Formula  Symmetry  Functional  Unit cell volume [Å³]  Number of formula units Z  Volume per atom [Å³]
TaPt2  Cmcm  PBEsol  190.2  4  15.85